DFT results

Bi₄CdZnSr₄ in Cm; SevenNet-l3i5+D3(BJ) (machine-learned potential) (remark: doubtful: it relaxed to a cell whose proportions differ from the given one's by over 8%); volume of the conventional unit cell 656.8 Å³; number of formula units Z 2; volume per atom 32.84 Å³
BiLaO₄ in C2/c; r²SCAN; volume of the conventional unit cell (24 atoms) 356.9 Å³
WSSe in P-6m2; GFN1-xTB (tight binding); volume of the conventional unit cell 107.1 Å³; number of atoms in the cell 6
NiPdPtFe in I-4m2; PBEsol; volume of the conventional unit cell (8 atoms) 104.1 Å³
Hf3Cr2C4N in R3m; MACE-MPA-0 (machine-learned potential); volume of the conventional unit cell (hexagonal axes, 30 atoms) 324.3 Å³
KCdCO₃H in P-6m2; SevenNet-0+D3(BJ) (machine-learned potential); volume of the conventional unit cell 97.43 Å³; number of formula units Z 1; volume per atom 13.92 Å³
Hf₂S₃ in C2/m; SevenNet-0 (machine-learned potential); volume of the conventional unit cell 395.4 Å³; number of atoms in the cell 20
SnBiBr₂ in P2₁/m; r2SCAN+rVV10; volume of the conventional unit cell (Z = 4) 543.2 Å³
AlInBN₃ in P3m1; PET-OMat-S (machine-learned potential); volume of the conventional unit cell 129.3 Å³; number of formula units Z 2; volume per atom 10.78 Å³
BaCu₃Ni₄P₈O₂₈ in P2; r2SCAN+U; volume of the conventional unit cell (44 atoms) 486.6 Å³
SnGe₅Se₆ in P2/m; PBEsol; volume of the conventional unit cell (Z = 1) 267.4 Å³
TiZr₃Se₈ in Cmmm; SOGGA; volume of the conventional unit cell 591.6 Å³; number of formula units Z 2
PtLaH₅ in Amm2; r²SCAN; volume of the conventional unit cell (Z = 2) 149.1 Å³; volume per atom 10.65 Å³
Rh₃Zn in I4/mmm; HISS; volume of the conventional unit cell 106.9 Å³; number of formula units Z 2; volume per atom 13.36 Å³
NiAs-type CuSn in P63/mmc; rev-vdW-DF2; volume of the conventional unit cell (Z = 2) 75.96 Å³; volume per atom 18.99 Å³
Ga₆Mn₂Zr₃ in Pmmn; r²SCAN; volume of the conventional unit cell 373.8 Å³; number of atoms in the cell 22